DFT results

Formula & Symmetry & Case & Theory & Result \\
\hline
CoGaTeO$_6$ & P4$_2$nm, #102 & - & r2SCAN+U & ω$_{max}$ 804 cm⁻¹; first moment of the normalized phonon density of states 435 cm⁻¹; Debye temperature from the first moment of the phonon density of states 834 K; max. phononic bandgap width 82 cm⁻¹; ZPE 80.9 meV/atom; constant-volume specific heat capacity at 298 K 0.441 J/g·K \\
La$_8$Cu$_3$O$_{16}$ & P$\bar{1}$, #2 & - & r2SCAN & electron DOS mass m$_{de}$ 5.8 m_0; electron effective density of states (Nc) at 300 K 3.5e+20 per cm³; gap to the next-higher conduction band in the same spin channel 0.00 eV; hole effective mass m$_h$* 2.2 m_0; hole density-of-states effective mass 1.9 m_0; N$_V$ (300 K) 6.7e+19 per cm³ \\
Cs$_5$BiMo$_4$O$_{16}$ & C2/c, #15 & - & r2SCAN & mean atomic volume 20.2 A^3/atom \\
Zr$_2$CO & R$\bar{3}$m, #166 & -1% [0001] uniaxial strain & r2SCAN & mean atomic volume 12.6 A^3/atom \\